Calculated properties

Cl6KSnV (P312)
functional: r²SCAN+U+rVV10 shifted to the HSE06 gap
computed absorption onset relative to the band gap: 0.03 eV
photon energy at which the direct absorption coefficient reaches 10 μm⁻¹: 1.85 eV
photovoltaic efficiency limit of a 0.5 μm film from direct optical transitions: 22.1 %

PbRb2SSe (P21/m)
functional: r²SCAN+rVV10 shifted to the HSE06 gap
computed absorption onset relative to the band gap: 0.28 eV
photon energy at which the direct absorption coefficient reaches 10 μm⁻¹: 2.66 eV
α_direct at λ = 589 nm: 4.5 per μm
photovoltaic efficiency limit of a 0.5 μm film from direct optical transitions: 18.2 %

Cs2I6LiRu (P-3m1)
functional: r²SCAN+rVV10 shifted to the HSE06 gap
computed absorption onset relative to the band gap: 0.12 eV
photon energy at which the direct absorption coefficient reaches 10 μm⁻¹: 2.73 eV
α_direct at λ = 589 nm: 0.073 per μm
photovoltaic efficiency limit of a 0.5 μm film from direct optical transitions: 20.5 %

CeGeSe4Tl2 (P2/m)
functional: r²SCAN+rVV10 shifted to the HSE06 gap
computed absorption onset relative to the band gap: 0.22 eV
photon energy at which the direct absorption coefficient reaches 10 μm⁻¹: 1.62 eV
α_direct at λ = 589 nm: 10 per μm
photovoltaic efficiency limit of a 0.5 μm film from direct optical transitions: 24.5 %